DFT results

| Formula | Symmetry | Theory | Remark | Result |
|---|---|---|---|---|
| orthorhombic V2Ni3Ru3 | Pmmm | r2SCAN | - | E_hull 23 meV per atom; atomization energy per atom 5.46 eV/atom; electronic DOS g(EF) 0.67 per eV per atom; unrenormalised electronic heat capacity coefficient 12.56 mJ/(mol K²); density ρ 9.91 g/cm3 |
| tetragonal CrMnCo2 | P4/mmm | r2SCAN | - | E_hull 169 meV per atom; atomization energy per atom 3.99 eV/atom; electronic DOS g(EF) 0.90 per eV per atom; unrenormalised electronic heat capacity coefficient 8.44 mJ/(mol K²); density ρ 8.16 g/cm3 |
| rhombohedral CaBiRh2O6 | R3 | r2SCAN | - | E_hull 57 meV per atom; atomization energy per atom 4.71 eV/atom; electronic DOS g(EF) 0.42 per eV per atom; unrenormalised electronic heat capacity coefficient 10.0 mJ/(mol K²); density ρ 7.69 g/cm3; ΔHf (incl. SOC) -1.434 eV/atom |
| orthorhombic LaScZn3 | Cmcm | r2SCAN | - | E_hull 63 meV per atom; atomization energy per atom 2.81 eV/atom; electronic DOS g(EF) 0.74 per eV per atom; unrenormalised electronic heat capacity coefficient 8.70 mJ/(mol K²); density ρ 5.98 g/cm3 |
| rhombohedral CaNiPt2 | R-3m | r2SCAN | - | E_hull 68 meV per atom; atomization energy per atom 5.23 eV/atom; electronic DOS g(EF) 0.59 per eV per atom; unrenormalised electronic heat capacity coefficient 5.56 mJ/(mol K²); density ρ 11.92 g/cm3; ΔHf (incl. SOC) -0.688 eV/atom |
| monoclinic La4PdAl | P21/m | r2SCAN | - | E_hull 53 meV per atom; atomization energy per atom 4.31 eV/atom; electronic DOS g(EF) 1.00 per eV per atom; unrenormalised electronic heat capacity coefficient 14.10 mJ/(mol K²); density ρ 6.46 g/cm3 |
| rhombohedral Ta4MoOSe9 | R3m | r2SCAN+rVV10 | - | E_hull 105 meV per atom; atomization energy per atom 5.44 eV/atom; electronic DOS g(EF) 0.43 per eV per atom; unrenormalised electronic heat capacity coefficient 15.3 mJ/(mol K²); density ρ 8.26 g/cm3; ΔHf (incl. SOC) -0.999 eV/atom |
| tetragonal Ni2RuZnN | P4/mmm | r2SCAN | - | E_hull 60 meV per atom; atomization energy per atom 4.45 eV/atom; electronic DOS g(EF) 0.49 per eV per atom; unrenormalised electronic heat capacity coefficient 5.80 mJ/(mol K²); density ρ 8.89 g/cm3 |
| hexagonal LaSc2Zn6 | P6/mmm | r2SCAN | - | E_hull 77 meV per atom; atomization energy per atom 2.65 eV/atom; electronic DOS g(EF) 0.60 per eV per atom; unrenormalised electronic heat capacity coefficient 12.69 mJ/(mol K²); density ρ 6.07 g/cm3 |
| orthorhombic Sc6IrGa5 | Cmmm | r2SCAN | - | E_hull 35 meV per atom; atomization energy per atom 4.51 eV/atom; electronic DOS g(EF) 0.29 per eV per atom; unrenormalised electronic heat capacity coefficient 8.2 mJ/(mol K²); density ρ 6.15 g/cm3; ΔHf (incl. SOC) -0.720 eV/atom |
| orthorhombic ErSnGe | Cmcm | r2SCAN | 4f levels left out | E_hull 0.0 meV per atom; electronic DOS g(EF) 0.39 per eV per atom; unrenormalised electronic heat capacity coefficient 2.76 mJ/(mol K²); density ρ 8.60 g/cm3; ΔHf (incl. SOC) -0.649 eV/atom |
| orthorhombic Sr2Zn3In | Fmmm | r2SCAN | - | E_hull 30 meV per atom; atomization energy per atom 2.06 eV/atom; electronic DOS g(EF) 0.68 per eV per atom; unrenormalised electronic heat capacity coefficient 9.60 mJ/(mol K²); density ρ 5.06 g/cm3 |
| orthorhombic NbMnNi | Amm2 | r2SCAN | - | E_hull 58 meV per atom; atomization energy per atom 4.91 eV/atom; electronic DOS g(EF) 0.90 per eV per atom; unrenormalised electronic heat capacity coefficient 6.33 mJ/(mol K²); density ρ 8.42 g/cm3 |
| orthorhombic BaLa4Sb5 | Immm | r2SCAN+rVV10 | - | E_hull 75 meV per atom; atomization energy per atom 4.70 eV/atom; electronic DOS g(EF) 0.56 per eV per atom; unrenormalised electronic heat capacity coefficient 13.3 mJ/(mol K²); density ρ 5.96 g/cm3; ΔHf (incl. SOC) -1.398 eV/atom |
| cubic Ba2ScInO6 | Fm-3m | r2SCAN | - | E_hull 118 meV per atom; atomization energy per atom 5.28 eV/atom; electronic DOS g(EF) 0.60 per eV per atom; unrenormalised electronic heat capacity coefficient 14.2 mJ/(mol K²); density ρ 5.92 g/cm3 |
| orthorhombic Cr2Ni5Rh | Immm | r2SCAN | - | E_hull 63 meV per atom; atomization energy per atom 4.43 eV/atom; electronic DOS g(EF) 1.19 per eV per atom; unrenormalised electronic heat capacity coefficient 22.48 mJ/(mol K²); density ρ 8.94 g/cm3 |
| monoclinic TaNbWMo3 | P21/m | r2SCAN | - | E_hull 47 meV per atom; atomization energy per atom 6.64 eV/atom; electronic DOS g(EF) 0.47 per eV per atom; unrenormalised electronic heat capacity coefficient 6.66 mJ/(mol K²); density ρ 12.61 g/cm3; ΔHf (incl. SOC) -0.097 eV/atom |
| orthorhombic MgPt2 | Pnma | r2SCAN | - | E_hull 18 meV per atom; atomization energy per atom 5.06 eV/atom; electronic DOS g(EF) 0.43 per eV per atom; unrenormalised electronic heat capacity coefficient 3.06 mJ/(mol K²); density ρ 14.93 g/cm3; ΔHf (incl. SOC) -0.669 eV/atom |
| LiRu2O4 | Pnma | r2SCAN | - | E_hull 74 meV per atom; atomization energy per atom 4.95 eV/atom; electronic DOS g(EF) 0.33 per eV per atom; unrenormalised electronic heat capacity coefficient 5.39 mJ/(mol K²); density ρ 6.41 g/cm3 |
| orthorhombic Ca2Rh5Ga4 | Fmmm | r2SCAN | - | E_hull 54 meV per atom; atomization energy per atom 4.57 eV/atom; electronic DOS g(EF) 0.55 per eV per atom; unrenormalised electronic heat capacity coefficient 14.2 mJ/(mol K²); density ρ 7.25 g/cm3 |
| tetragonal ZrNbCu2Sn4 | P4mm | r2SCAN | - | E_hull 46 meV per atom; atomization energy per atom 4.29 eV/atom; electronic DOS g(EF) 0.24 per eV per atom; unrenormalised electronic heat capacity coefficient 4.48 mJ/(mol K²); density ρ 8.43 g/cm3; ΔHf (incl. SOC) -0.171 eV/atom |